orthorhombic CaAl₂PtPb (space group Fmm2)
functional: N12
unit cell volume: 427.1 Å³
number of formula units Z: 4

monoclinic CsLa(CO₃)₂ (space group C2/c)
functional: r²SCAN
volume of the conventional unit cell: 632.4 Å³
number of formula units Z: 4
volume per atom: 15.81 Å³

monoclinic RbHgGeSe₃ (space group C2/m)
functional: r2SCAN+rVV10
unit-cell volume: 719.3 Å³
number of formula units Z: 4

W3Ge2Si4 (space group Cm)
functional: r²SCAN
cell volume V (Z = 2): 251.4 Å³
volume per atom: 13.96 Å³